Calculated properties

Formula  Space group  Method  Remark  Result
Nb2MoGe2  P4/mbm  r2SCAN meta-GGA  -  volume of the conventional unit cell 162.2 Å³; number of atoms in the cell 10; volume per atom 16.22 Å³
FeNi2O4  Fd-3m  GGA-PBE  doubtful  conventional cell volume 534.9 Å³; number of formula units Z 8
TiMo3CN3  P3m1  PET-MAD-S 1.6 (machine-learned potential)  -  volume of the unit cell (8 atoms) 80.54 Å³; volume per atom 10.07 Å³
Ba2NH  P-3m1  r2SCAN+rVV10  -  cell volume (Z = 1) 90.00 Å³
BePb3S2Se2  R3m  GGA-PBEsol  -  unit-cell volume (hexagonal axes, 24 atoms) 680.6 Å³
La5Al  Cmmm  r2SCAN meta-GGA  -  cell volume 395.7 Å³; number of formula units Z 2
cubic CaTiO3  Pm-3m  r2SCAN meta-GGA  -  cell volume 57.57 Å³; number of atoms in the cell 5; volume per atom 11.51 Å³
PmBiPa2O8  Pmmm  r2SCAN meta-GGA  -  volume of the conventional unit cell (Z = 1) 162.7 Å³; volume per atom 13.56 Å³
Pb4SSe3  P-6m2  r2SCAN meta-GGA  -  unit cell volume 281.1 Å³; number of atoms in the cell 8
L21 MgNi2Sb  -  DFT-LDA  -  unit cell volume (16 atoms) 222.0 Å³
gamma-MoNi3  -  EAM (force field)  doubtful: it relaxed to a cell whose proportions differ from the given one's by over 8%  volume of the conventional unit cell 95.69 Å³; number of formula units Z 2
Mg3Ni2PdGa3  P-6  r2SCAN meta-GGA  -  unit cell volume 134.4 Å³; number of atoms in the cell 9